* AlTe (C2/m): r2SCAN+rVV10 unit cell volume 756.0 Å³, number of atoms in the cell 24